DFT results

C6H10N2Na2O10S2Zn in P21/c, #14 by r2SCAN+rVV10 -> Zn 3d electron count per atom (filled states) 10, centroid of the occupied Zn 3d PDOS (E_VBM = 0) -3.89 eV, C 2p electron count per atom (filled states) 2.5, centroid of the occupied C 2p PDOS (E_VBM = 0) -5.55 eV, O 2p electron count per atom (filled states) 4.9, centroid of the occupied O 2p PDOS (E_VBM = 0) -3.53 eV
RuTlBrCl6 in P1, #1 by r2SCAN+rVV10 -> Tl 6s electron count per atom (filled states) 2.0, centroid of the occupied Tl 6s PDOS (E_VBM = 0) -3.64 eV, Tl 6p electron count per atom (filled states) 0.7, Ru 4d electron count per atom (filled states) 6.3, centroid of the occupied Ru 4d PDOS (E_VBM = 0) -3.40 eV, Br 4p electron count per atom (filled states) 4.8
In5AuSc6 in Cmmm, #65 by r²SCAN -> In 5p electron count per atom (filled states) 2.5, E_F-referenced center of mass of the occupied In 5p partial DOS -2.51 eV
InAuMgLa in F-43m, #216 by r²SCAN -> La 5d electron count per atom (filled states) 2.7, E_F-referenced center of mass of the occupied La 5d partial DOS -2.50 eV, La 4f electron count per atom (filled states) 0.2, E_F-referenced center of mass of the occupied La 4f partial DOS -1.90 eV, Au 5d electron count per atom (filled states) 9.6, E_F-referenced center of mass of the occupied Au 5d partial DOS -4.59 eV